DFT results

Calculations on Al(SH)S [Cmc21, no. 36] with vdW-DF3-opt2 yield a net magnetization of 0.00 μB per atom.
With r²SCAN+rVV10, we obtain for Fe2Ga2S5 [P-3m1, no. 164] a net magnetization of 0.00 μB per atom.
Calculations on C10H8Br2Cl2CuN2 [P21/c, no. 14] with r²SCAN+rVV10 yield a net magnetization of 0.04 μB per atom.
Calculations on BeVF4 [Cmcm] with r²SCAN+U yield a net magnetization of 0.00 μB per atom.
With r²SCAN, we obtain for Sc3TaRh4 [Im-3m] a net magnetization of 0.00 μB per atom.
With r²SCAN+U, we obtain for cobalt(II) metaphosphate (CoP2O6) [C2/c, no. 15] a net magnetization of 0.00 μB per atom.
With AM05, we obtain for the (10-10) face of CrRhAs [P-62m, no. 189] (film 11.1 angstroms in thickness) (remark: not the ground state) a net magnetization of 1.20 μB per atom.
With r²SCAN-L, we obtain for PuPt3 [Pm-3m, no. 221] (remark: doubtful: the cell isn't fully relaxed) a net magnetization of 1.13 μB per atom.
Calculations on Ti4Co3Cu [Pmmm, no. 47] with PBEsol+SOC (remark: doubtful: the result may owe much to the strain of another method's geometry) yield a net magnetization of 0.18 μB per atom.
Calculations on magnesium bichromate (MgCr2O7) [R-3m, no. 166] with r²SCAN yield a net magnetization of 0.00 μB per atom.
Calculations on Mg3In2AlP3Se3 [Pmn21] with r²SCAN+rVV10 yield a net magnetization of 0.00 μB per atom.
Calculations on hcp Sc [P63/mmc] with optB86b-vdW yield a net magnetization of 0.00 μB per atom.
With rVV10, we obtain for HfV3S3Se5 [P3m1] a net magnetization of 0.26 μB per atom.
With r²SCAN, we obtain for CoCu2Al3 [P4/mmm, no. 123] a net magnetization of 0.12 μB per atom.
With r²SCAN, we obtain for gadolinium orthosilicate (Gd2SiO5) [P21/c, no. 14] a net magnetization of 0.00 μB per atom.
With r²SCAN, we obtain for Li2Ba2RuO6 [C2/m, no. 12] a net magnetization of 0.18 μB per atom.
Calculations on Ni5O6 [C2/m, no. 12] with r²SCANh yield a net magnetization of 0.00 μB per atom.
With r²SCAN+rVV10, we obtain for Rb2PuSnSe4 [P2/m, no. 10] a net magnetization of 0.00 μB per atom.
Calculations on Ca3Ti3Cu4 [Cmmm, no. 65] with r²SCAN yield a net magnetization of 0.00 μB per atom.
With r²SCAN, we obtain for Zr2PdPtGa2 [P-6m2] a net magnetization of 0.00 μB per atom.
Calculations on Ag7CuZn16Ga8S32 [I-42m, no. 121] with r²SCANh yield a net magnetization of 0.00 μB per atom.
Calculations on NaCu2NpCl8 [P-1, no. 2] with r²SCAN+rVV10 yield a net magnetization of 0.17 μB per atom.
With r²SCAN, we obtain for CrPt5 [P4/mmm, no. 123] a net magnetization of 0.39 μB per atom.
Calculations on MgCuMo2O8 [P2, no. 3] with r²SCAN yield a net magnetization of 0.08 μB per atom.
With PBEsol+SOC, we obtain for Cr2P2O7 [C2/m] a net magnetization of 0.73 μB per atom.
Calculations on Zr2AuIn2 [P-4m2, no. 115] with r²SCAN yield a net magnetization of 0.00 μB per atom.
With r²SCAN+U, we obtain for EuNiAmSbO6 [F-43m, no. 216] a net magnetization of 1.10 μB per atom.
With r²SCAN, we obtain for MgRu2Ir3 [P4mm, no. 99] a net magnetization of 0.00 μB per atom.
Calculations on Co4PdCu [P-6, no. 174] with HSE06 (remark: doubtful: the cells may be in different spin or electronic states, so their differences needn't come from the stated change) yield a net magnetization of 1.40 μB per atom.
With PBEsol, we obtain for Sc2TiZn6 [P6/mmm, no. 191] a net magnetization of 0.04 μB per atom.
With r²SCAN, we obtain for Ti4VRu5 [P4/mmm, no. 123] a net magnetization of 0.00 μB per atom.
With r²SCAN, we obtain for TmAgS2 [P-421m, no. 113] (remark: 4f moments left out) a net magnetization of 0.00 μB per atom.